First-principles data

Compound, Symmetry, Functional, Remark, Magnetic moment [μB per formula unit]
La₅Cu₂Bi, I4/mcm, r²SCAN, -, 0.46
Cs₄CuGaPo₄, I222, r2SCAN+rVV10, -, 0.00
YFeNi₃Pt, P6̄m2, GGA-PBEsol, another spin order may be lower, 3.85
GdBiSO₂, Cm, GGA-PBEsol, another spin order may be lower, 7.0
Cs₂FeO₂F, C222₁, GGA-PBE, -, 0.00
MgNi₃O₆, R3, r²SCAN, -, 2.0
TlPrS2, R-3m, GGA-PBEsol, other calculations of this phase find no net moment, 2.0
CuF, Pnma, r2SCAN+U, -, 0.00
Ni5Be2Bi, P4/nmm, r²SCAN, the magnetic order is undecided, 0.00
Co₄PdSi₅, P4/m, HISS, another spin order may be lower, 2.88
Zn3SbI3, Amm2, r2SCAN+D4, -, 0.00
TaMoSe, P4/nmm, rev-vdW-DF2, -, 0.00
CaCuFeGe2, I-4m2, AM05, not the ground state, 2.22
CaCoSi2O6, C2/c, r2SCAN+U, -, 0.00
Lu₃Ni₄Ir₂B₃, C2, r²SCAN, -, 0.00
FeAlSb, P3m1, r2SCAN+rVV10, the magnetic order is undecided, 2.48
TiRhZn, P-3m1, r²SCAN, -, 0.00
LaFe9Si4, I4/mcm, r²SCAN, the magnetic order is undecided, 21.69
Cs₂PbGe, I4̄c2, r²SCAN, -, 0.00
RuCoCuAl, F4̄3m, r²SCAN, another spin order may be lower, 2.03
LiOsO₄, I4̄m2, r²SCAN, the magnetic order is undecided, 0.00
Hf₄Te₃Se₃S₂, P3m1, r²SCAN, -, 0.00
FrMnVF₆, Imma, r2SCAN+U, -, 0.00
ReOs₂Ir, Cmcm, r²SCAN, -, 0.00
CsIrPb₄, P4/nbm, GGA-PBE, -, 0.00
TiTaO₄, I4₁md, r2SCAN+U, -, 0.00
tetragonal Heusler FeRh₂Sn, -, LDA, -, 3.66
VTeI, P2₁/m, HSE06+D3, -, 2.00
MgTi₃N, Pm3̄m, r²SCAN, -, 0.00
LaNi₂In₂, C2/m, r²SCAN, -, 0.00
Mn₂Pt₂Cu₃, C2/m, r²SCAN, -, 0.00
CuInP₂S₆, Cc, LDA, -, 0.00